Computed values

BaIn₂O₄ (P2₁/c, monoclinic) was studied in r²SCANh, where its volume of the conventional unit cell (56 atoms) equals 821.5 Å³.
Within HSEsol, ThCr2Si2-type GdIr₂Si₂ is found to have a volume of the conventional unit cell (10 atoms) of 161.5 Å³ and a volume per atom of 16.15 Å³.
Within DFT (r2SCAN), Dion–Jacobson RbLaTa₂O₇ is found to have a volume of the conventional unit cell (11 atoms) of 168.8 Å³.
Hf2ZrMoN4 (P3m1) was studied in DFT-PBEsol, where its volume of the conventional unit cell (Z = 1) equals 91.01 Å³.
Within DFT-PBEsol, ScAlN₂ (Cm, monoclinic) is found to have a volume of the conventional unit cell of 290.2 Å³ and a number of formula units Z of 6.
Within DFT-PBEsol, TaMo2 (Fd-3m) is found to have a volume of the conventional unit cell of 399.0 Å³ and a number of formula units Z of 8.
Within DFT (r2SCAN), NbSn2 (I4/mcm) is found to have a volume of the conventional unit cell (12 atoms) of 269.6 Å³ and a volume per atom of 22.47 Å³.
LaMnNP (P4/nmm, tetragonal) was studied in DFT (LDA) (remark: doubtful), where its volume of the conventional unit cell (Z = 2) equals 112.9 Å³.